Calculated properties

AlInAg2Te4 in I-4, #82; PBEsol (remark: doubtful); average high-frequency dielectric constant 10.74; directionally averaged lattice thermal conductivity κL at room temperature 2.398 W/m·K; in-plane (⊥ c) lattice thermal conductivity at room temperature 2.452 W/m·K; c-axis lattice thermal conductivity at room temperature 2.289 W/m·K; directionally averaged lattice thermal conductivity at room temperature without isotope scattering 2.408 W/m·K; orientationally averaged refractive index in the long-wavelength limit 3.277
WSiO4 in C2/m, #12; HSE06; magnetization M 0.00 μB/atom
ordered LaGa0.5Al3.5 in P4mm, #99; r2SCAN; width of the hyperbolic frequency range 0.00 eV; mean imaginary part of the interband dielectric function from 800 to 2500 nm 42
C6H6B2O4F2 in P-1; r2SCAN+rVV10; electron band mass 1.20 m_0
Sn3CdSe4 (10-10) surface in R-3m, #166, 3.6 Å thick film; HSE06; computed band-gap energy 0.54 eV
PdRuY in Imma, #74; PET-OMat-S (machine-learned potential); volume 18.4 Å^3/atom
a-Zr18.18Al18.18O63.64, Cu in an interstitial position; HSE06 (remark: this method failed its lab check; a learned potential made the glass; the carrier often lies away from the defect); standard deviation of the thermodynamic transition level ε(+1/0) with respect to the VBM, over sites 0.14 eV
CaSn(BO3)2 in R-3; r2SCAN with independent particles and HSE06's gap; reciprocal dispersive power 61.8; polarization anisotropy of the absorption onset 0.70 eV; high-frequency dielectric constant ε∞ in the independent-particle approximation 2.95; photovoltaic efficiency limit for an absorber thickness of 500 nm 0.0 %; absorption coefficient at 589 nm 0.00 per μm
ZrHfSrBaO6 in P21, #4; r2SCAN; formation energy per atom -3.61 eV/atom
Mo3N2 in R-3m; r2SCAN; shear modulus G 155 GPa; Young modulus 404 GPa
AlAu in P21/m, #11; PBEsol; volume 16.9 Å^3/atom
ordered Mg0.5Hg0.5Se in P-4m2, #115; r2SCAN+rVV10 (remark: without LO-TO splitting); highest-frequency Γ mode without LO–TO splitting 286 cm⁻¹
Ti4ON in I41md; r2SCAN; EFG tensor eigenvalue Vzz for O 0.71 ×10²¹ V/m²; O-site field-gradient asymmetry parameter 0.26; unsigned quadrupole coupling constant (QCC) of O 0.442 MHz; position of the highest-frequency peak in the oxygen NQR spectrum 0.131 MHz; EFG tensor eigenvalue Vzz for N 0.26 ×10²¹ V/m²; N-site field-gradient asymmetry parameter 0.22
RbGdCuSe3 in Cmcm; r2SCAN+rVV10; EFG tensor eigenvalue Vzz for Rb 1.71 ×10²¹ V/m²; Rb-site field-gradient asymmetry parameter 0.35; unsigned quadrupole coupling constant (QCC) of Rb 5.51 MHz; position of the highest-frequency peak in the rubidium NQR spectrum 2.81 MHz; EFG tensor eigenvalue Vzz for Gd 4.73 ×10²¹ V/m²; Gd-site field-gradient asymmetry parameter 0.09
AgRh2Si (110) surface in P4/mmm, #123, 6.1 Å thick film; PBEsol; electronic DOS in a window of about ±0.2 eV centered on the Fermi energy 0.741 states/eV per atom
Zn11CoY in C2/m, #12; r2SCAN; Y 4d projected DOS at the Fermi level (states/eV per Y atom) 0.81; Co 3d projected DOS at the Fermi level (states/eV per Co atom) 1.30; Zn 3d projected DOS at the Fermi level (states/eV per Zn atom) 0.009